Calculated properties

| compound | symmetry | method | result |
|---|---|---|---|
| Ti5Si4 | Pnma | r²SCAN, harmonic | top of the phonon spectrum by r2SCAN 497 cm⁻¹; lowest phonon among the waves that double the cell (negative if imaginary) by r2SCAN 57 cm⁻¹; ratio of the lowest phonon gap's upper edge to its lower (1 if there is no gap) by r2SCAN 1.03; harmonic heat capacity per volume at 298 K by r2SCAN 2.34 MJ/(m³·K) |
| FeB-type HfSi | - | r²SCAN, harmonic | top of the phonon spectrum by r2SCAN 420 cm⁻¹; lowest phonon among the waves that double the cell (negative if imaginary) by r2SCAN 74 cm⁻¹; ratio of the lowest phonon gap's upper edge to its lower by r2SCAN (1 if there is no gap) 1.89 |
| eta-Hf3N2 | R-3m, No. 166 | r²SCAN, harmonic | top of the phonon spectrum by r2SCAN 540 cm⁻¹; lowest phonon among the waves that double the cell (negative if imaginary) by r2SCAN 58 cm⁻¹; ratio of the lowest phonon gap's upper edge to its lower by r2SCAN (1 if there is no gap) 2.118 |